Computed values

| Formula | Space group | Functional | Result |
|---|---|---|---|
| MoTi<sub>5</sub>C<sub>2</sub>N<sub>4</sub> | R3m | r2SCAN meta-GGA | volume of the unit cell (hexagonal axes, Z = 3) 350.6 Å³ |
| Ti<sub>2</sub>AgYO<sub>6</sub> | I-42m | DFT-LDA | volume of the unit cell (Z = 2) 214.6 Å³ |
| AlGa<sub>2</sub>In<sub>2</sub>As<sub>5</sub> | Imm2 | GFN1-xTB (tight binding) | volume of the unit cell 480.6 Å³; number of formula units Z 2 |
| TaB | Fm-3m | DFT (PBEsol) | volume of the unit cell (Z = 4) 95.01 Å³; volume per atom 11.88 Å³ |
| SrBa<sub>2</sub>H<sub>3</sub>O<sub>3</sub>Br<sub>3</sub> | R3 | DFT (PBEsol) | volume of the unit cell (hexagonal axes) 735.5 Å³; number of formula units Z 3; volume per atom 20.43 Å³ |
| Cu3Au-type SnPd<sub>3</sub> | - | BLYP | volume of the unit cell 70.36 Å³; number of atoms in the cell 4; volume per atom 17.59 Å³ |
| LaAsS | Pnma | r2SCAN meta-GGA | volume of the unit cell 288.6 Å³; number of atoms in the cell 12 |
| Sr2TiZrO6 | P4/mcc | SevenNet-l3i5 (machine-learned potential) | volume of the unit cell 267.1 Å³; number of formula units Z 2 |
| PdMg<sub>2</sub>Si<sub>2</sub> | C2/m | r2SCAN meta-GGA | volume of the unit cell 342.4 Å³; number of formula units Z 4 |
| PdBi | P63/mmc | MS2 | volume of the unit cell (4 atoms) 88.35 Å³ |
| ZrSc<sub>7</sub>Y<sub>4</sub>O<sub>16</sub> | Pm | r2SCAN meta-GGA | volume of the unit cell 669.8 Å³; number of atoms in the cell 56 |
| zinc-blende SiGe | - | GFN1-xTB (tight binding) | volume of the unit cell 185.2 Å³; number of atoms in the cell 8 |